high quartz (silica) was studied in r2SCAN (remark: doubtful: it includes the strain energy of another functional's geometry), where its relative energy E_rel (reference: P1 structure) equals -43.80 meV/atom.